Task: estimate the r²SCAN+D3(BJ) result for Zr2Ti2Te3Se4S in Pm.
Answer: volume of the conventional unit cell (12 atoms) 305.8 Å³ and volume per atom 25.49 Å³